Simulation summary

PBEsol+DMFT at 600 K with a fixed double counting, paramagnetic run on B6 Ni12 Sr1 (R-3m, no. 166) finished: gap in the paramagnetic DMFT spectral function = 0.0 eV, m*/m_band (DMFT) = 1.3, γ_DMFT per f.u. = 29.4 mJ/(mol K²), largest DMFT instantaneous on-site magnetic moment (z component) = 1.04 μ_B, largest long-time local moment (z component, paramagnetic DMFT) = 0.1 μ_B
PBEsol+DMFT at 600 K with a fixed double counting, paramagnetic run on Mn1 P1 Pd1 (P4/nmm, no. 129), double counting: fixed, kelvin: 600 finished: gap in the paramagnetic DMFT spectral function = 0.0 eV, largest long-time local moment (z component, paramagnetic DMFT) = 1.7 μ_B, largest DMFT instantaneous on-site magnetic moment (z component) = 2.45 μ_B
PBEsol+DMFT at 600 K with a fixed double counting, paramagnetic run on H2 Mn7 Ti6 (C2/m, no. 12), double counting: fixed, kelvin: 600 finished: gap in the paramagnetic DMFT spectral function = 0.0 eV, m*/m_band (DMFT) = 1.4, γ_DMFT per f.u. = 49.6 mJ/(mol K²), largest long-time local moment (z component, paramagnetic DMFT) = 0.4 μ_B, largest DMFT instantaneous on-site magnetic moment (z component) = 2.04 μ_B
PBEsol+DMFT at 600 K with a fixed double counting, paramagnetic run on Co3 Ni1 Si2 (P21/m, no. 11), double counting: fixed, kelvin: 600 finished: gap in the paramagnetic DMFT spectral function = 0.0 eV, m*/m_band (DMFT) = 1.5, γ_DMFT per f.u. = 20.3 mJ/(mol K²), largest long-time local moment (z component, paramagnetic DMFT) = 0.3 μ_B, largest DMFT instantaneous on-site magnetic moment (z component) = 1.40 μ_B
PBEsol+DMFT at 600 K, paramagnetic run on Co2 Cs1 O6 (Fd-3m, no. 227), double counting: following, kelvin: 600 finished: gap in the paramagnetic DMFT spectral function = 0.0 eV, m*/m_band (DMFT) = 1.8, γ_DMFT per f.u. = 80.6 mJ/(mol K²), largest long-time local moment (z component, paramagnetic DMFT) = 1.0 μ_B, largest DMFT instantaneous on-site magnetic moment (z component) = 1.84 μ_B
PBEsol+DMFT at 600 K, paramagnetic run on KCo4O8 (I4/m), double counting: following, kelvin: 600 finished: gap in the paramagnetic DMFT spectral function = 0.0 eV, m*/m_band (DMFT) = 1.8, γ_DMFT per f.u. = 97.5 mJ/(mol K²), largest long-time local moment (z component, paramagnetic DMFT) = 0.5 μ_B, largest DMFT instantaneous on-site magnetic moment (z component) = 1.46 μ_B
PBEsol+DMFT at 600 K, paramagnetic run on orthorhombic lanthanum titanium trioxide (Pnma, no. 62), double counting: following, kelvin: 600 finished: gap in the paramagnetic DMFT spectral function = 0.2 eV, largest long-time local moment (z component, paramagnetic DMFT) = 0.9 μ_B, largest DMFT instantaneous on-site magnetic moment (z component) = 1.32 μ_B [observed: LaTiO3 (orthorhombic perovskite, Pbnm, Pnma): band gap 0.2 eV]
PBEsol+DMFT at 600 K with a fixed double counting, paramagnetic run on Ni2 Ta1 Te3 (P21/m, no. 11) finished: gap in the paramagnetic DMFT spectral function = 0.0 eV, m*/m_band (DMFT) = 1.3, γ_DMFT per f.u. = 6.7 mJ/(mol K²), largest DMFT instantaneous on-site magnetic moment (z component) = 0.99 μ_B, largest long-time local moment (z component, paramagnetic DMFT) = 0.1 μ_B
PBEsol+DMFT at 600 K, paramagnetic run on Cr2 In1 O4 (Fd-3m, no. 227), double counting: following, kelvin: 600 finished: gap in the paramagnetic DMFT spectral function = 0.0 eV, largest long-time local moment (z component, paramagnetic DMFT) = 3.0 μ_B, largest DMFT instantaneous on-site magnetic moment (z component) = 3.13 μ_B
PBEsol+DMFT at 600 K with a fixed double counting, paramagnetic run on Au1 Fe6 Ga1 (R-3m, no. 166), double counting: fixed, kelvin: 600 finished: gap in the paramagnetic DMFT spectral function = 0.0 eV, largest long-time local moment (z component, paramagnetic DMFT) = 2.4 μ_B, largest DMFT instantaneous on-site magnetic moment (z component) = 2.64 μ_B
PBEsol+DMFT at 600 K with a fixed double counting, paramagnetic run on Al1 Fe1 Mn1 V1 (F-43m, no. 216), double counting: fixed, kelvin: 600 finished: gap in the paramagnetic DMFT spectral function = 0.0 eV, m*/m_band (DMFT) = 2.0, γ_DMFT per f.u. = 25.8 mJ/(mol K²), largest long-time local moment (z component, paramagnetic DMFT) = 1.2 μ_B, largest DMFT instantaneous on-site magnetic moment (z component) = 2.28 μ_B
PBEsol+DMFT at 600 K with a fixed double counting, paramagnetic run on rhombohedral nickel selenide finished: gap in the paramagnetic DMFT spectral function = 0.0 eV, m*/m_band (DMFT) = 1.4, γ_DMFT per f.u. = 3.6 mJ/(mol K²), largest DMFT instantaneous on-site magnetic moment (z component) = 1.05 μ_B, largest long-time local moment (z component, paramagnetic DMFT) = 0.1 μ_B
PBEsol+DMFT at 600 K with a fixed double counting, paramagnetic run on Co1 Ni1 Se2 (P-4m2, no. 115), double counting: fixed, kelvin: 600 finished: gap in the paramagnetic DMFT spectral function = 0.0 eV, m*/m_band (DMFT) = 1.6, γ_DMFT per f.u. = 23.8 mJ/(mol K²), largest long-time local moment (z component, paramagnetic DMFT) = 0.7 μ_B, largest DMFT instantaneous on-site magnetic moment (z component) = 1.63 μ_B
PBEsol+DMFT at 600 K, paramagnetic run on Cl7 Cs1 Cu2 K2 (Ccce, no. 68), double counting: following, kelvin: 600 finished: gap in the paramagnetic DMFT spectral function = 0.0 eV, m*/m_band (DMFT) = 1.1, γ_DMFT per f.u. = 6.4 mJ/(mol K²), largest long-time local moment (z component, paramagnetic DMFT) = 0.1 μ_B, largest DMFT instantaneous on-site magnetic moment (z component) = 0.53 μ_B
PBEsol+DMFT at 600 K with a fixed double counting, paramagnetic run on B2 Fe3 (P4/mbm, no. 127), double counting: fixed, kelvin: 600 finished: gap in the paramagnetic DMFT spectral function = 0.0 eV, m*/m_band (DMFT) = 3.2, γ_DMFT per f.u. = 90.3 mJ/(mol K²), largest long-time local moment (z component, paramagnetic DMFT) = 1.4 μ_B, largest DMFT instantaneous on-site magnetic moment (z component) = 2.15 μ_B
PBEsol+DMFT at 600 K with J = 1.15 eV and a fixed double counting, paramagnetic run on CaCu5-type ThCo5, j: 1.15, double counting: fixed, kelvin: 600 finished: gap in the paramagnetic DMFT spectral function = 0.0 eV, m*/m_band (DMFT) = 2.3, γ_DMFT per f.u. = 90.8 mJ/(mol K²), largest long-time local moment (z component, paramagnetic DMFT) = 0.8 μ_B, largest DMFT instantaneous on-site magnetic moment (z component) = 1.65 μ_B